First-principles data

Task: estimate the r2SCAN+rVV10 result for GaSnO2Cl [No. 11].
Answer: hull distance 91 meV/atom, cohesive energy 4.34 eV/atom, mass density 4.26 g cm⁻³ and spin-orbit-corrected formation energy per atom -1.636 eV/atom

Task: estimate the r²SCAN result for Rb2Pb3O6 (rubidium lead oxide) [No. 12].
Answer: hull distance 56 meV/atom, cohesive energy 3.67 eV/atom, mass density 7.09 g cm⁻³ and spin-orbit-corrected formation energy per atom -1.141 eV/atom